Computed values

Formula  Space group  Functional  Shortest Sb–S distance [Å]  Shortest Sb–Te distance [Å]
Sb2TeS2  R3m  r²SCAN+rVV10  2.70  2.94